Computed values

Q: What does DFT-PBE give for rocksalt lithium fluoride?
A: The volume of the conventional unit cell is 68.42 Å³ and the number of formula units Z is 4.

Task: estimate the r²SCAN+rVV10 result for Al₂ZnPtCa (space group I4mm).
Answer: volume of the conventional unit cell 188.5 Å³, number of atoms in the cell 10 and volume per atom 18.85 Å³

Q: What does optB88-vdW give for Cu₃Li (space group Pmm2)?
A: The volume of the conventional unit cell (Z = 1) is 47.92 Å³.

Q: What does DFT-PBEsol give for MgCd₇S₇Se (space group R3m)?
A: The volume of the conventional unit cell (hexagonal axes, 48 atoms) is 1197 Å³.

Task: estimate the DFT-r2SCAN result for InCaGe (space group P6₃/mmc).
Answer: volume of the conventional unit cell (Z = 2) 144.0 Å³ and volume per atom 24.00 Å³

Task: estimate the DFT-r2SCAN result for PdCuCsF₅ (space group Imma).
Answer: volume of the conventional unit cell 530.2 Å³ and number of atoms in the cell 32

Q: What does r²SCAN+U give for Fe₂AgOF₅ (space group Imm2)?
A: The volume of the conventional unit cell is 232.7 Å³ and the number of formula units Z is 2.

Q: What does DFT-r2SCAN give for PdTiGe (space group P6̄2m)?
A: The volume of the conventional unit cell is 140.0 Å³ and the number of formula units Z is 3.

Task: estimate the CHGNet 0.3.0 (machine-learned potential) result for Ti₂CSb (space group P6₃/mmc).
Answer: volume of the conventional unit cell (8 atoms) 122.5 Å³

Q: What does HSEsol give for NaCl-type calcium monotelluride?
A: The volume of the conventional unit cell (Z = 4) is 252.3 Å³ and the volume per atom is 31.54 Å³.

Task: estimate the DFT-r2SCAN result for La2ScTiO6 (space group Fm-3m).
Answer: volume of the conventional unit cell (40 atoms) 510.2 Å³ and volume per atom 12.75 Å³

Q: What does DFT-PBE give for fcc nickel?
A: The volume of the conventional unit cell is 43.58 Å³ and the number of atoms in the cell is 4.

Task: estimate the optB88-vdW result for Ni3In2Bi (space group P-6m2).
Answer: volume of the conventional unit cell 111.4 Å³ and number of formula units Z 1

Task: estimate the r²SCAN+rVV10 result for BiCdSb (space group P1).
Answer: volume of the conventional unit cell (6 atoms) 174.0 Å³

Q: What does r²SCAN+U+rVV10 give for VAsO₄F (space group P2₁2₁2₁)?
A: The volume of the conventional unit cell is 376.3 Å³, the number of formula units Z is 4 and the volume per atom is 13.44 Å³.

Task: estimate the DFT-r2SCAN result for Sn2AsTe (space group R-3m).
Answer: volume of the conventional unit cell (hexagonal axes, 12 atoms) 330.4 Å³

Q: What does DFT-r2SCAN give for Cr₄GaTe₈ (space group F4̄3m)?
A: The volume of the conventional unit cell is 1446 Å³ and the number of atoms in the cell is 52.

Q: What does DFT-r2SCAN give for Hf₁₂BaP₁₅ (space group P6̄2m)?
A: The volume of the conventional unit cell (Z = 1) is 603.1 Å³.

Task: estimate the HSEsol result for Ir₂HfSc₂ (space group P3̄m1).
Answer: volume of the conventional unit cell (Z = 1) 96.31 Å³

Q: What does vdW-DF-cx give for Nb2CSe2 (space group P-3m1)?
A: The volume of the conventional unit cell (Z = 1) is 84.65 Å³.

Q: What does PET-MAD-S 1.6+D3(BJ) (machine-learned potential) give for Al₂AuAgS₄ (space group I4̄)?
A: The volume of the conventional unit cell (16 atoms) is 331.3 Å³.

Q: What does DFT-r2SCAN give for In₂BeSiS₄ (space group P1̄)?
A: The volume of the conventional unit cell is 382.1 Å³ and the number of formula units Z is 2.

Q: What does DFT (LDA) give for Ga3SbAs2 (space group I-4m2)?
A: The volume of the conventional unit cell (12 atoms) is 288.2 Å³.

Q: What does PET-OMat-S (machine-learned potential) give for Ca6Zn5Ga (space group Cmmm)?
A: The volume of the conventional unit cell is 599.3 Å³ and the number of atoms in the cell is 24.